formula  space group  method  result
YTl2BiSe2S2  P2/m  r2SCAN  hole mass (harmonic mean over directions) 0.463 m_e; highest zone-centre vibration of the computed cell 243.1 cm⁻¹; energy of mixing from YTl2BiS4 and YTl2BiSe4 in the P2/m structure 1.901 meV/atom
LaAuGe  P63mc  r2SCAN  mean Bader charge (La) 1.65 e; mean Bader charge (Au) -1.06 e; mean Bader charge (Ge) -0.59 e